First-principles data

triclinic Ag<sub>2</sub>CaF<sub>6</sub> (P-1, #2) | r2SCAN+rVV10 | elastic constant C<sub>11</sub>: 97.7 GPa | elastic constant C<sub>12</sub>: 44.0 GPa | elastic constant C<sub>13</sub>: 65.4 GPa | elastic constant C<sub>22</sub>: 123 GPa | elastic constant C<sub>23</sub>: 56.4 GPa | elastic constant C<sub>33</sub>: 106 GPa
hexagonal Cs<sub>3</sub>B<sub>6</sub>H<sub>12</sub>S<sub>4</sub>Br (P6<sub>3</sub>mc, #186) | r2SCAN | highest polar LO phonon frequency: 2532 cm-1
trigonal AlAgS<sub>2</sub> (P3m1, #156) | r2SCAN | spontaneous polarization: 15.5 μC/cm2 | upper bound to the double-well depth of the polar distortion: -16.8 meV atom⁻¹ | upper limit of the intrinsic coercive field: 93.4 MV/cm | energy of the nonpolar reference structure relative to the polar phase: -16.8 meV atom⁻¹
hexagonal K<sub>2</sub>Pb<sub>3</sub>C<sub>3</sub>O<sub>9</sub>F<sub>2</sub> (P6<sub>3</sub>/mmc, #194) | r2SCAN+rVV10 | E<sub>form</sub>: -1.86 eV/atom
monoclinic Zr<sub>2</sub>O<sub>9</sub>As<sub>2</sub> (C2/m, #12), T = 300 K | r2SCAN | median group velocity of heat-carrying phonons along the direction of lowest thermal conductivity: 2.0 km s⁻¹ | median lifetime of heat-carrying phonons along the direction of lowest thermal conductivity: 10 ps
hexagonal InLa<sub>3</sub>C<sub>24</sub> (P-6m2, #187) | r2SCAN+rVV10 (remark: the magnetic order is undecided) | total magnetic moment per atom: 0.01 μ_B/atom
β-Cu2V2O7 (C2/c) | r2SCAN+U | E<sub>form</sub>: -1.79 eV/atom
orthorhombic Ga<sub>4</sub>Au<sub>5</sub>Ca<sub>2</sub> (Fmmm, #69) | r2SCAN | absorption cross section per unit volume of a small sphere in water from 400 to 700 nm: 24 μm²/μm³ | absorption cross section per unit volume of a small sphere in water from 700 to 1350 nm: 3.8 μm²/μm³
monoclinic ScKSiSe<sub>4</sub> (P2<sub>1</sub>/m, #11) | r2SCAN+rVV10 | m<sub>e</sub>*: 1.30 m0
Pd7CuP2 (I4/mmm) | r2SCAN | E<sub>form</sub>: -0.38 eV/atom
tetragonal Zn<sub>4</sub>MnHf<sub>5</sub> (P4/mmm, #123) | r2SCAN | electron-phonon coupling strength: 0.16 | relative contribution of the three lowest phonon branches to λ: 16 % | critical temperature for superconductivity: 0.00 K | T<sub>c</sub>^aniso: 0.00 K | electronic heat capacity coefficient renormalised by electron-phonon coupling: 8.3 mJ/(K² mol of formula units) | total DOS at the Fermi level (both spins): 0.30 per eV per atom
tetragonal Ni<sub>9</sub>Fe<sub>2</sub>Sb (P4/mmm, #123) | r2SCAN | (ρλ)_max (worst transport axis): 71.5 ×10⁻¹⁶ Ω m²
cubic IrMo<sub>6</sub>Si (Pm-3, #200) | PBEsol | shear modulus G: 141 GPa | Young's modulus E: 364 GPa
triclinic PbMo<sub>2</sub>O<sub>11</sub>Se<sub>2</sub> (P-1, #2) | r2SCAN+rVV10 | electron effective mass m* (in-plane): 4.0 m0 | electron effective mass m<sub>n</sub>* (density of states): 6.7 m0 | effective density of states in the conduction band at room temperature: 4.3e+20 cm^-3 | splitting between the lowest and second-lowest conduction bands: 0.09 eV | hole effective mass m<sub>p</sub>*: 3.1 m0 | effective mass of holes within the layers: 2.7 m0
rhombohedral InZn<sub>2</sub>Mg<sub>4</sub> (R-3m, #166) | r2SCAN | ω<sub>p</sub>: 6.63 eV | Fermi velocity v<sub>F</sub> (rms): 9.79 ×10⁵ m/s | bulk resistivity × electron mean free path: 11.4 ×10⁻¹⁶ Ω m² | smallest principal plasma frequency: 6.62 eV | ħω_p (max): 6.65 eV | product of bulk resistivity and mean free path (ρ<sub>0λ</sub>) along the optimal axis: 11.3 ×10⁻¹⁶ Ω m²
Ba3Sb2P (P-62m) | r2SCAN+rVV10 | hull distance: 28 meV atom⁻¹ | crystal binding energy relative to isolated atoms: 3.85 eV/atom | crystallographic density D<sub>x</sub>: 4.84 g/cm^3 | formation energy with SOC: -1.221 eV/atom
vertical GeH/MgPSe<sub>3</sub> heterostructure of monolayers | r2SCAN+rVV10 with HSE06 band edges (remark: this method failed a lab check: barrier for holes) | hole barrier from the bottom layer into the top layer: -1.481 eV
tetragonal NbOCl<sub>3</sub> (P-42<sub>1</sub>m, #113) | r2SCAN+rVV10 | shear modulus G: 11.8 GPa | Young's modulus E: 28.9 GPa | negative ratio of transverse to axial strain: 0.23 | crystallographic density D<sub>x</sub>: 3.14 g/cm^3 | bulk modulus under hydrostatic loading: 15.0 GPa | A^U: 2.6; vs expt.: NbOCl3 (P42/mnm): density = 3.05 g/cm³
Mg5GaSn (P4/mmm), Si substituting for Ga, 1 in 8 | PBEsol (remark: doubtful) | mean density of states in a window of roughly ±0.4 eV centred on E<sub>F</sub>: 0.286 states/eV per atom
Fr2GaAlSe4 (C2) | r2SCAN+rVV10 shifted to the HSE06 gap | optical absorption edge at 1 μm⁻¹ (direct transitions only): 3.81 eV | calculated energy difference ΔE (absorption onset minus band gap): 0.38 eV | optical absorption edge at 10 μm⁻¹ (direct transitions only): 4.18 eV | α<sub>direct</sub> at λ = 589 nm: 0.00 per μm | η<sub>max</sub> of an ideal 0.5 μm thick solar cell (direct transitions only): 0.3 %
hexagonal GaPtMn (10-12) (P6<sub>3</sub>/mmc, #194) | r2SCAN | surface energy σ: 1.33 J/m^2
tetragonal Ir<sub>2</sub>FeMo (P4/mmm, #123) | LDA | V/N: 13.2 Å³/atom
tetragonal Zn<sub>3</sub>CuHf<sub>4</sub> (110) (P4/mmm, #123), film thickness 4.6 Å | r2SCAN | average nearest-neighbour interatomic distance: 2.710 Å | film thickness measured between the outermost atomic centers: 2.507 Å | shortest interatomic distance: 2.571 Å
β-Si3N4 (P63/m), interstitial Si | HSE06 | (-3/-4) thermodynamic transition level above the valence band edge: 5.49 eV | (-3/-4) thermodynamic transition level below the conduction band edge: 0.28 eV
monoclinic V<sub>4</sub>CrCuO<sub>12</sub> (C2, #5) | HSE06 | largest sphere-integrated Cr moment magnitude: 2.41 Bohr magnetons
Rh2IrZn9 (P-1) | r2SCAN | calculated band gap: 0.00 eV
orthorhombic RuSc<sub>3</sub> (Pnma, #62) | r2SCAN | interband ε<sub>2</sub> at 0.5 eV: 70 | interband ε<sub>2</sub> at 0.75 eV: 53 | interband ε<sub>2</sub> at 1 eV: 36 | interband ε<sub>2</sub> at 1.25 eV: 26 | interband ε<sub>2</sub> at 1.5 eV: 24 | interband ε<sub>2</sub> at 2 eV: 18
monoclinic NbGaO<sub>4</sub> (C2/m, #12), +4.5% (001) biaxial strain, out-of-plane dimension fixed | MACE-MPA-0 (machine-learned potential) | energy relative to the unstrained structure: 52.43 meV atom⁻¹ | avg. in-plane stress (+ = tension): 12.45 GPa
tetragonal AgSrO<sub>2</sub> (P4/mmm, #123) | r2SCAN | V/N: 14.8 Å³/atom
ZrGeF6 (Cmme) | r2SCAN+rVV10 | hull distance: 43 meV atom⁻¹ | crystal binding energy relative to isolated atoms: 5.27 eV/atom | crystallographic density D<sub>x</sub>: 4.36 g/cm^3
amorphous O<sub>0.6</sub>Al<sub>0.4</sub>, Mn substituting for Al (Mn<sub>Al</sub>), mean across sites | r2SCAN (remark: the same calculation in HSE06 failed its lab check; a learned potential made the glass) | (+2/+1) thermodynamic transition level above the valence band edge: -0.47 eV | (+1/0) thermodynamic transition level above the valence band edge: 0.91 eV | acceptor ionization energy (0/-1): 2.58 eV
trigonal Fe<sub>8</sub>Nb<sub>3</sub>Mg (P3m1, #156) | r2SCAN (remark: the magnetic order is undecided) | total magnetic moment per atom: 1.32 μ_B/atom